DFT results

La2IrPt3Al4 [P-4m2, #115]
functional: DFT (r2SCAN)
phonon energy at which the cumulative resistivity at 77 K reaches 50% of its total: 9.2 meV

MoNiP [P-62m, #189]
functional: DFT (r2SCAN)
phonon energy at which the cumulative resistivity at 77 K reaches 50% of its total: 19 meV

CaAuSn [Imm2, #44]
functional: DFT (r2SCAN)
phonon energy at which the cumulative resistivity at 77 K reaches 50% of its total: 7.5 meV

dihafnium nitride [P-3m1, #164]
functional: PBEsol+SOC
phonon energy at which the cumulative resistivity at 77 K reaches 50% of its total: 14 meV

YRhGe [Pnma, #62]
functional: DFT (r2SCAN)
phonon energy at which the cumulative resistivity at 77 K reaches 50% of its total: 12 meV

CaAu [Cmcm, #63]
functional: PBEsol+SOC
phonon energy at which the cumulative resistivity at 77 K reaches 50% of its total: 7.4 meV

BaMgAgGe2 [I-4m2]
functional: DFT (r2SCAN)
phonon energy at which the cumulative resistivity at 77 K reaches 50% of its total: 12 meV

YPdZn [Pnma]
functional: DFT (r2SCAN)
phonon energy at which the cumulative resistivity at 77 K reaches 50% of its total: 11 meV

Ti6Ni7Al16 [Fm-3m]
functional: DFT (r2SCAN)
phonon energy at which the cumulative resistivity at 77 K reaches 50% of its total: 11 meV

Sc3GeSe2 [Immm, #71]
functional: DFT (r2SCAN)
phonon energy at which the cumulative resistivity at 77 K reaches 50% of its total: 20 meV

HfSb [P213, #198]
functional: PBEsol+SOC
phonon energy at which the cumulative resistivity at 77 K reaches 50% of its total: 13 meV

MgRh4Zn2Si [P4/mmm, #123]
functional: DFT (r2SCAN)
phonon energy at which the cumulative resistivity at 77 K reaches 50% of its total: 16 meV

DyPdGa [Pnma]
functional: DFT (r2SCAN)
phonon energy at which the cumulative resistivity at 77 K reaches 50% of its total: 8.9 meV

Nb2CTeS [P3m1, #156]
functional: PBEsol+SOC
phonon energy at which the cumulative resistivity at 77 K reaches 50% of its total: 19 meV

ZrTe4 [P4/mcc]
functional: PBEsol+SOC
phonon energy at which the cumulative resistivity at 77 K reaches 50% of its total: 9.2 meV

Co2Pd2AsP [P4mm, #99]
functional: DFT (r2SCAN)
phonon energy at which the cumulative resistivity at 77 K reaches 50% of its total: 13 meV

BaRh2Sn2 [I4/mmm, #139]
functional: DFT (r2SCAN)
phonon energy at which the cumulative resistivity at 77 K reaches 50% of its total: 7.2 meV

YRu2Si2 [I4/mmm, #139]
functional: DFT (r2SCAN)
phonon energy at which the cumulative resistivity at 77 K reaches 50% of its total: 16 meV

Zr5Rh3 [P63/mcm, #193]
functional: DFT (r2SCAN)
phonon energy at which the cumulative resistivity at 77 K reaches 50% of its total: 6.7 meV

Ni2TaAl [Fm-3m, #225]
functional: DFT (r2SCAN)
phonon energy at which the cumulative resistivity at 77 K reaches 50% of its total: 7.2 meV

ThCr2Si2-type SrCo2Si2
functional: DFT (r2SCAN)
phonon energy at which the cumulative resistivity at 77 K reaches 50% of its total: 14 meV

CaPtSi [P213, #198]
functional: DFT (r2SCAN)
phonon energy at which the cumulative resistivity at 77 K reaches 50% of its total: 8.4 meV